Q: What does r²SCAN give for β-HgS?
A: The highest Γ-point phonon frequency of the simulation cell is 269.7 cm^-1.